Computed values

When cubic gold (Au) [Fm-3m, cubic] is calculated with revPBE, the unit cell volume is 74.10 Å³ and the number of atoms in the cell is 4.